Simulation summary

Task: estimate the r2SCAN+U, at the ground state's structure result for LiBaMgGaSiN4 in I-4.
Answer: estimated EC − E_5d(Ce³⁺) -0.09 eV

Task: estimate the r²SCAN result for Sn4HgSe5 in I4/mmm.
Answer: theoretical density 6.708 g cm⁻³, mean nearest-neighbour distance 2.933 Å, lattice parameter a 4.185 Å, cell parameter along the c axis 30.25 Å and ⟨dNN⟩ (Sn site, 6-fold coordination) 2.975 Å

Task: estimate the r²SCAN result for La2Pt6ZnP in Pmmn.
Answer: shortest Pt–P distance 2.34 Å, shortest Pt–Zn distance 2.51 Å and shortest La–Pt distance 3.08 Å

Q: What does r2SCAN+rVV10 give for a film of RuO2(101) on TaVO5(100)?
A: The shortest distance across the interface is 2.06 Å and the interface dipole potential is -0.68 eV.

Q: What does r²SCAN give for YPt2/4H-SiC(0001)?
A: The specific interface energy γi is 1.72 J m⁻².

Q: What does r2SCAN+rVV10 give for Tl3Y2NpTe6 in C2/m?
A: The volume per atom is 35 Å3/atom.

Q: What does r²SCAN give for Y2Cu3Ga4Al in P-4m2?
A: The wavelength at the reflectance minimum is 400 nm and the reflectance R(λ_dip) is 45 %.

Q: What does r²SCAN give for Fe2Ga3 in P-3m1?
A: The ρλ figure of merit along the worst transport axis is 23.7 ×10⁻¹⁶ Ω m².

Task: estimate the r²SCAN result for K(O2)4 in P1.
Answer: electron effective mass at 13° from the a axis 5.1 m_0, electron effective mass at 10° from the normal to the ab plane 8.4 m_0 and electron effective mass at 22° from [110] 14 m_0

Task: estimate the r2SCAN+rVV10 result for Sr5CaBi4 in C2/m.
Answer: second-order elastic constant C46 0.0 GPa

Q: What does r2SCAN+rVV10 give for Cu2BeSnTe4 in I-4?
A: The bulk modulus B is 57 GPa.

Q: What does r2SCAN+rVV10 give for AlSiTe3 in P-31m?
A: The lowest optical phonon frequency at Γ (imaginary shown as negative) is 68.96 cm⁻¹.

Q: What does r²SCAN give for YRu2Ga2B in P4/mmm?
A: The Ga 4p orbital occupancy per atom is 2.2, the gallium 4p band centre (filled states only, Fermi level at zero) is -3.30 eV, the B 2p orbital occupancy per atom is 2.3 and the boron 2p band centre (filled states only, Fermi level at zero) is -3.97 eV.

Q: What does r²SCAN give for Ba2Ni2Ga3 in C2/m?
A: The unscreened plasma frequency is 3.24 eV, the Fermi-surface rms average of vF is 3.86 ×10⁵ m/s, the interconnect figure of merit ρλ is 20.0 ×10⁻¹⁶ Ω m², the smallest principal plasma frequency is 2.72 eV, the ħω_p (max) is 3.97 eV and the product of bulk resistivity and mean free path (ρ0λ) along the optimal axis is 14.9 ×10⁻¹⁶ Ω m².

Task: estimate the HSE06 result for AgMn2I6 in P-31m.
Answer: calculated spin-resolved band gap (one channel) 3.10 eV

Q: What does HSE06+BSE give for LaCmBr6 in P-6 (remark: doubtful)?
A: The lowest direct exciton binding energy is 0.792 eV, the energy of the lowest optically active exciton is 3.782 eV and the index of refraction n at a wavelength of 589 nm accounting for electron-hole attraction is 2.160.